Calculated properties

compound	space group	functional	result
AgCuAl	P3m1	EAM (force field)	unit cell volume (Z = 1) 46.09 Å³
beryllium monosulfide	P-3m1	r2SCAN+D3(BJ)	unit cell volume (4 atoms) 62.34 Å³
Cr3Si-type Mo$_3$Al	-	r2SCAN+rVV10	cell volume V 120.7 Å³; number of atoms in the cell 8; volume per atom 15.09 Å³
Mn$_2$CuGe	P4/mmm	LDA	cell volume V 46.77 Å³; number of atoms in the cell 4
Zn$_3$Ge	Pm-3m	r2SCAN+D3(BJ)+SOC	conventional cell volume (Z = 1) 60.73 Å³
BaEr$_2$ZnO$_5$	Pnma	BLYP	conventional cell volume (Z = 4) 517.0 Å³
C$_8$H$_{12}$S$_4$	P-1	HSE06+D3(BJ)	unit cell volume 264.1 Å³; number of formula units Z 1
monoclinic Pb₃SSeTe	C2/m	HSE06	volume of the unit cell (Z = 4) 721.8 Å³; volume per atom 30.07 Å³
trigonal BiIr₂O₆	P-31m	r2SCAN+rVV10	conventional cell volume (9 atoms) 114.0 Å³
Nb$_3$Be$_2$B$_2$	Immm	r2SCAN	cell volume V 159.0 Å³; number of atoms in the cell 14; volume per atom 11.36 Å³
Li$_2$PdIn	F-43m	PBEsol	cell volume 250.6 Å³; number of formula units Z 4
CoCuBe$_2$	P4/mmm	r2SCAN	cell volume 35.96 Å³; number of atoms in the cell 4
SiSn	C2/m	PBE	unit cell volume 451.3 Å³; number of formula units Z 8
thorium oxide telluride	P4/nmm	HSEsol	volume of the conventional unit cell (Z = 2) 125.9 Å³
Ta$_2$V$_4$O$_9$	P-3c1	r2SCAN	unit cell volume 326.1 Å³; number of formula units Z 2
InAl$_3$Sb$_4$	Cm	LDA	unit cell volume 480.2 Å³; number of formula units Z 2; volume per atom 30.01 Å³